Q: What does SOGGA give for intermetallic CaLaAuCu (F-43m, no. 216)?
A: The unit cell volume (16 atoms) is 369.4 Å³ and the volume per atom is 23.09 Å³.

Q: What does PET-OMat-S (machine-learned potential) give for tungsten oxide (WO3) (P1, no. 1) (remark: doubtful)?
A: The unit cell volume (Z = 7) is 463.4 Å³.

Task: estimate the MACE-MPA-0 (machine-learned potential) result for In4AlGaN4Sb2 (P1, no. 1).
Answer: unit-cell volume (12 atoms) 222.5 Å³

Task: estimate the DFT-HSE06 result for Mg2MnCdS2Te2 (Cm, no. 8).
Answer: unit-cell volume 899.6 Å³, number of formula units Z 4 and volume per atom 28.11 Å³

Q: What does Stillinger-Weber (force field) give for Cd3SSe2 (P3m1, no. 156)?
A: The unit-cell volume is 320.5 Å³ and the number of formula units Z is 2.

Q: What does DFT-r2SCAN give for barium palladium antimonide (BaPd2Sb2) (P4/nmm, no. 129)?
A: The unit-cell volume (Z = 2) is 246.0 Å³.

Q: What does DFT-PBE give for hcp Ru (P63/mmc)?
A: The cell volume V (2 atoms) is 27.53 Å³ and the volume per atom is 13.76 Å³.

Task: estimate the DFT-HSE06 result for paratellurite (TeO2).
Answer: unit cell volume 184.3 Å³ and number of atoms in the cell 12

Task: estimate the r2SCAN+rVV10 result for zinc tin bismuth antimonide (ZnSnBiSb) (R3m, no. 160).
Answer: unit-cell volume (hexagonal axes, Z = 3) 389.9 Å³

Q: What does MACE-MPA-0 (machine-learned potential) give for magnesium cadmium zinc telluride (MgCdZn2Te4) (Cm, no. 8)?
A: The unit cell volume is 524.4 Å³, the number of atoms in the cell is 16 and the volume per atom is 32.78 Å³.

Task: estimate the DFT-r2SCAN result for Ba6Sr21O26 (I4mm).
Answer: unit cell volume (Z = 2) 1975 Å³ and volume per atom 18.63 Å³

Task: estimate the DFT-r2SCAN result for intermetallic Ti4MoNi (P4/mmm, no. 123).
Answer: unit cell volume 91.88 Å³, number of formula units Z 1 and volume per atom 15.31 Å³

Task: estimate the DFT-PBEsol result for calcium manganese oxide (Ca3Mn2O7) (Cmcm, no. 63).
Answer: unit cell volume 525.9 Å³ and number of formula units Z 4

Task: estimate the DFT-HSE06 result for Mg4RuCu3 (P4/mmm).
Answer: volume of the unit cell (8 atoms) 122.7 Å³

Task: estimate the DFT-PBEsol result for Mg2Ni3Si (R-3m).
Answer: cell volume (hexagonal axes) 231.7 Å³ and number of formula units Z 3

Task: estimate the DFT-r2SCAN result for perovskite SmScO3.
Answer: unit cell volume 253.6 Å³, number of formula units Z 4 and volume per atom 12.68 Å³

Task: estimate the BEEF-vdW result for intermetallic Co7Ag (Fm-3m, no. 225).
Answer: unit cell volume (Z = 4) 382.4 Å³

Q: What does PBE0 give for half-Heusler ZrCoSb?
A: The volume of the conventional unit cell (Z = 4) is 219.0 Å³.

Task: estimate the PET-OMat-S (machine-learned potential) result for zirconium titanium germanide (ZrTiGe) (P-62m, no. 189).
Answer: conventional cell volume 164.0 Å³ and number of atoms in the cell 9

Task: estimate the DFT-HSE06 result for Na2PbSiSe4 (I-42m, no. 121).
Answer: unit-cell volume (16 atoms) 436.5 Å³

Task: estimate the DFT-PBEsol result for potassium indium silicide (KInSi) (P-6m2, no. 187).
Answer: unit cell volume (3 atoms) 92.26 Å³ and volume per atom 30.75 Å³

Q: What does PET-MAD-S 1.6 (machine-learned potential) give for Mg7Se2Te5 (R3m, no. 160)?
A: The volume of the unit cell (hexagonal axes) is 1322 Å³ and the number of atoms in the cell is 42.

Task: estimate the DFT-HSE06 result for BaSn3O4 (P-62c).
Answer: cell volume 312.6 Å³, number of atoms in the cell 16 and volume per atom 19.54 Å³

Task: estimate the LAK result for intermetallic ZrAu (P4/nmm, no. 129).
Answer: unit-cell volume 83.92 Å³ and number of formula units Z 2

Task: estimate the r2SCAN+D3(BJ) result for NaRa2O6Cl (Fm-3m, no. 225).
Answer: unit cell volume (Z = 4) 550.1 Å³

Task: estimate the r2SCAN+rVV10 result for Na2GeSeCl2 (P21/m, no. 11).
Answer: unit cell volume (24 atoms) 541.2 Å³

Task: estimate the HSE06+D3 result for Bi3B5O12 (Pnma).
Answer: unit cell volume (Z = 4) 923.2 Å³ and volume per atom 11.54 Å³

Q: What does optB88-vdW give for β-GeS2 (P21/c, no. 14)?
A: The unit cell volume (48 atoms) is 1250 Å³.

Q: What does DFT-PBE give for sulvanite Cu3NbS4 (P-43m, no. 215)?
A: The unit cell volume is 169.9 Å³ and the number of atoms in the cell is 8.

Q: What does PBE0 give for zinc titanium oxide (ZnTiO3) (Imma, no. 74)?
A: The cell volume V is 890.4 Å³, the number of atoms in the cell is 80 and the volume per atom is 11.13 Å³.

Q: What does SevenNet-l3i5 (machine-learned potential) give for cubic LaAlO3 (Pm-3m, no. 221)?
A: The conventional cell volume is 55.35 Å³ and the number of formula units Z is 1.

Q: What does CAM-B3LYP+SOC give for MgCd3S2Se2 (R3m, no. 160)?
A: The unit cell volume (hexagonal axes) is 637.0 Å³ and the number of atoms in the cell is 24.